Simulation summary

Within r2SCAN+rVV10, CsHf12B16Bi7 in P3m1 (remark: the magnetic order is undecided) is found to have a magnetic moment per formula unit of 0.98 μB.

Within HSEsol, β-copper divanadate (remark: not the ground state) is found to have a net moment per formula unit of 2.00 μB.